DFT (r2SCAN) gives CaMg3Zn8 in P3m1 a plasma frequency of 4.70 eV, a rms Fermi velocity of 6.83 ×10⁵ m/s, a resistivity times mean free path of 16.4 ×10⁻¹⁶ Ω m², a lowest plasma frequency of 4.41 eV, a highest plasma frequency of 4.84 eV and a resistivity times mean free path along best axis of 15.5 ×10⁻¹⁶ Ω m².

DFT (r2SCAN) gives CeMgPd in P-62m a plasma frequency of 2.80 eV, a rms Fermi velocity of 2.73 ×10⁵ m/s, a resistivity times mean free path of 18.9 ×10⁻¹⁶ Ω m², a lowest plasma frequency of 2.55 eV, a highest plasma frequency of 3.24 eV and a resistivity times mean free path along best axis of 13.4 ×10⁻¹⁶ Ω m².

DFT (r2SCAN) predicts that ScIrZn2 in I4/mmm has a plasma frequency of 5.54 eV, a rms Fermi velocity of 7.57 ×10⁵ m/s, a resistivity times mean free path of 12.6 ×10⁻¹⁶ Ω m², a lowest plasma frequency of 4.60 eV, a highest plasma frequency of 5.95 eV and a resistivity times mean free path along best axis of 10.9 ×10⁻¹⁶ Ω m².

DFT (r2SCAN) predicts that CaF2-type PtAl2 has a plasma frequency of 8.19 eV, a rms Fermi velocity of 10.8 ×10⁵ m/s and a resistivity times mean free path of 8.16 ×10⁻¹⁶ Ω m².